Compound	Symmetry	Functional	Remark	Result
K2CsOI	P4/mmm	SevenNet-l3i5 (machine-learned potential)	-	cell volume (Z = 1) 176.2 Å³
Nb-V-Ni compound Nb₂V₃Ni	R3̄m	PBEsol	-	volume of the conventional unit cell (hexagonal axes) 254.9 Å³; number of atoms in the cell 18
HfGe3O8	P-42m	PBEsol	-	unit cell volume 119.1 Å³; number of atoms in the cell 12
Na₃TaO₄ (sodium orthotantalate)	I4̄2m	PBEsol	-	unit cell volume 256.3 Å³; number of formula units Z 2
ZnGa₂Te₄ (zinc gallium telluride)	I4̄2m	r2SCAN+rVV10	-	volume of the conventional unit cell (Z = 2) 419.2 Å³
O (oxygen)	P4₂/mnm	r2SCAN+rVV10	-	volume of the unit cell (4 atoms) 63.19 Å³; volume per atom 15.80 Å³
rhombohedral EuMo₆S₈	-	r2SCAN	-	volume of the unit cell (hexagonal axes, 45 atoms) 848.7 Å³
YNi₂B₂C (yttrium nickel borocarbide)	I4/mmm	PBE	-	unit cell volume 130.9 Å³; number of atoms in the cell 12
strontium tantalum oxide Sr₂Ta₅O₉	P4/mmm	r2SCAN	-	unit cell volume 205.9 Å³; number of atoms in the cell 16; volume per atom 12.87 Å³
Zr3TiO8	P-43m	LAK	-	unit cell volume 134.7 Å³; number of formula units Z 1
beryllium titanium nitride Be₃Ti₂N₄	P6₃/mmc	r2SCAN	-	cell volume V 144.7 Å³; number of formula units Z 2
Pr-Sc-Ag-Zn compound PrScAgZn	P4mm	SevenNet-l3i5 (machine-learned potential)	doubtful: it relaxed to a cell whose proportions differ from the given one's by over 8%	unit cell volume 91.40 Å³; number of atoms in the cell 4
gallium carbide Ga₇C	P1̄	r2SCAN	-	volume of the unit cell 1505 Å³; number of formula units Z 10
LiZrSe2	P-3m1	r2SCAN	-	unit cell volume 80.92 Å³; number of formula units Z 1
V-Cr-Os-Ru compound V₆CrOs₄Ru	Imm2	PBEsol	-	volume of the conventional unit cell 313.6 Å³; number of formula units Z 2; volume per atom 13.07 Å³
N₃Te₆Y₇	P3̄1m	r2SCAN+rVV10	-	conventional cell volume (16 atoms) 403.5 Å³
Co3PO4F3	R3	PBE+U	-	conventional cell volume (hexagonal axes, Z = 3) 503.9 Å³
La-Mg-Ga compound La₃Mg₂Ga	P3̄m1	PBEsol	-	cell volume V 168.1 Å³; number of formula units Z 1
strontium molybdenum tungsten sulfide SrMoWS₆	C2/c	HSE06	-	cell volume V (36 atoms) 850.2 Å³
As₂Po₃	R3̄m	rev-vdW-DF2	-	cell volume V (hexagonal axes) 452.9 Å³; number of atoms in the cell 15
Ga₂S₂Te	I4₁md	HSE06	-	unit cell volume 527.8 Å³; number of formula units Z 4
nickel titanium oxide NiTi₈O₁₈	C2/m	r2SCAN	-	volume of the unit cell 1209 Å³; number of formula units Z 4
VTe₂ (vanadium ditelluride)	C2/m	r2SCAN+rVV10	-	unit-cell volume 309.8 Å³; number of formula units Z 4
tantalum tin selenide Ta₄SnSe₁₀	R3m	PBE+D3(BJ)	-	cell volume V (hexagonal axes, 45 atoms) 985.7 Å³